Simulation summary

| Compound | Space group | Case | experiment | Method | Result |
|---|---|---|---|---|---|
| N₂OTiZn₂ | Cmc2₁ | - | - | r²SCAN | average volume per atom 12 A^3/atom |
| ordered Ga₀.₅Al₀.₅N | P3m1 | O substitutional on N (next to 1 Al and 3 Ga), under +0.5% of biaxial strain in the (0001) plane, 12.5% O | - | GGA-PBEsol | calculated largest eigenvalue gap in the neighborhood of the Fermi level 2.115 eV; calculated energy gap between occupied and unoccupied states 0.000 eV |
| B₄RhY | Cmmm | - | - | GGA-PBEsol | PBEsol orientation-averaged coefficient of linear thermal expansion α at 300 K in the full quasiharmonic approximation 6.6 ppm/°C; PBEsol thermal expansion mode cancellation ratio −α_neg/α_pos at 300 K 0.0 % |
| CdBe2Br6 | Pmm2 | - | - | HSE | calculated VBM–CBM gap 3.9 eV |
| Ag₃KS₂ | P3̄m1 | - | - | r2SCAN+rVV10 | electron band mass 0.39 mₑ |
| B₂MgO₆Pb₂ | R3̄m | - | - | r2SCAN+rVV10 | crystallographic density Dx 7.31 g/cc; signed distance to the hull of all other phases (positive above) 25 meV atom⁻¹; energy of cohesion 5.68 eV atom⁻¹ |
| tetragonal As₂BaNi₂ | - | - | - | r²SCAN | average volume per atom 20 A^3/atom |
| CNNbV | P3m1 | - | - | SevenNet-0 (machine-learned potential) | lowest q = 0 optical phonon frequency ν_opt (minus sign if imaginary) 74.75 cm⁻¹ |
| iodine oxide trifluoride (IOF₃) | P2₁2₁2₁ | - | - | r2SCAN+rVV10 | formation energy -1.3 eV atom⁻¹ |
| Cd₂HgS₃ | P3m1 | - | - | GGA-PBE | shear modulus (VRH average) 16.99 GPa; VRH Young's modulus 46.07 GPa; second-order elastic constant C11 81.72 GPa; second-order elastic constant C12 41.79 GPa; second-order elastic constant C13 36.22 GPa |
| Cs₂O₃P | C2/m | - | - | r²SCAN | ε∞ 2.57; frequency of the lowest-lying optic mode at the zone centre 31 cm⁻¹; ω_max(Γ) with LO–TO splitting 1097 cm⁻¹ |
| rhenium (Re) | Fm3̄m | - | Re (P63/mmc): electron–phonon coupling constant 0.46 (by McMillan's formula) | r²SCAN | electron-phonon interaction constant lambda 0.889; electron mean free path λ (300 K) 4.126 nm |
| PtBiTe | P213 | neutral Te-on-Pt antisite, 24-atom cell, from the pure elements | - | GGA-PBEsol | formation energy E_f 2.2 eV |
| rock-salt HfN | Fm-3m | - | - | GGA-PBEsol | electron mean free path λ (300 K) 6.035 nm |
| Br₄F₃GaGe₂ | P6̄m2 | - | - | rev-vdW-DF2 | formation energy -1.2 eV atom⁻¹ |
| NaLiV2O6 | C2/c | - | - | the Bethe-Salpeter equation (on r2SCAN's bands) | lowest singlet exciton binding energy from the Bethe–Salpeter equation 2.047 eV; energy of the first bright exciton relative to the lowest singlet exciton 0.000 meV; energy difference ΔE between the first non-dark singlet state and the lowest singlet state 0.000 meV; total oscillator strength density of the lowest-lying bright exciton 0.15 per nm³; first bright exciton's oscillator strength in its most strongly absorbed polarisation 0.4 per nm³; singlet–triplet energy gap ΔEST 331.8 meV |
| NaZr2Zn6 | P6/mmm | - | - | PET-MAD, harmonic (on a structure that the potential relaxed and DFT didn't) | lowest zone-center optical phonon frequency (MLIP, imaginary shown as negative) 67 cm⁻¹; maximum phonon frequency at Γ from a machine-learned interatomic potential (no NAC) 219 cm⁻¹; lowest phonon frequency at cell-doubling wavevectors from a machine-learning potential (negative if imaginary) 18 cm⁻¹; frequency of the most unstable phonon mode with a machine-learned interatomic potential (negative, or 0 if all modes are stable) 0 cm⁻¹; highest phonon wavenumber calculated with a machine-learning force field 239 cm⁻¹; mean phonon frequency ⟨ω⟩ (MLIP) 144 cm⁻¹ |
| Al₃Pt₂ | P3̄m1 | - | - | GGA-PBEsol | bulk modulus B 167 GPa |
| L12 PbPt₃ | - | - | - | DFT-LDA | bulk modulus B 222 GPa |
| Rb2Zn3TeS3 | Cc | - | - | r2SCAN+rVV10 | crystallographic density Dx 4.22 g/cc; signed distance to the hull of all other phases (positive above) 32 meV atom⁻¹; energy of cohesion 3.10 eV atom⁻¹ |
| Li₂O₆OsTa | Pc | - | - | r²SCAN | largest atom-resolved magnetic moment 1.12 μ_B; saturation magnetization 0.00 T; FM stabilisation energy against the most favourable competing order -266 meV per magnetic atom |
| cadmium tetraphosphide (CdP₄) | P2₁/c | - | optical gap 1.0 eV (monoclinic, polycrystal, 300 K, optical absorption edge) | HSE | calculated VBM–CBM gap 1.0 eV |
| NiPZr | P6₃/mmc | - | - | r²SCAN | ⟨ε2^inter⟩ (λ = 800–2500 nm) 17.1; average C_abs/V of a small sphere in water (λ = 700–1350 nm) 7.0 μm² per μm³; average C_abs/V of a small sphere in water (λ = 400–700 nm) 13.2 μm² per μm³ |
| MgCdS2 | P3m1 | +3% uniaxial strain along [0001] | - | GGA-PBEsol | unit cell dimension a 4.038 Å; unit-cell parameter c 6.775 Å; crystallographic density Dx 3.486 g/cc; average nearest-neighbor distance 2.481 Å; smallest first-neighbour distance of magnesium 2.464 Å; longest Mg–X distance (X = first-shell neighbor) 2.474 Å |
| lithium magnesium germanate (Li₂MgGeO₄) | P4₁22 | - | - | r2SCAN, of the electrons alone, at long wavelengths | refr. index 1.811; birefringence Δn 0.021 |
| BaAuGe | Imm2 | - | - | GGA-PBEsol | crystallographic density Dx 9.09 g/cc; density of states at the Fermi energy 0.24 per eV per atom |
| FeSe₂Tl | C2/m | - | - | r2SCAN+rVV10 | electron band mass 2.61 mₑ |
| Heusler AlPd₂Ti | Fm3̄m | - | - | GGA-PBEsol | bulk modulus B 176 GPa |
| AgSe₂Sm | R3̄m | - | - | r2SCAN+rVV10 | average volume per atom 25 A^3/atom |
| CaN₂NaNi₂ | P4̄m2 | - | - | r²SCAN | calculated VBM–CBM gap 0.0 eV |
| CdCs₂F₆Mn | Fm3̄m | - | - | r²SCAN | bulk modulus B 68 GPa |
| lithium nitride (Li₃N) | P6/mmm | - | - | HSE | total magnetic moment per atom 0.0 Bohr magnetons per atom |